compound; space group; functional; cell volume V [Å³]; number of atoms in the cell
Cs5BC5; C2221, No. 20; r2SCAN+rVV10; 1980; 44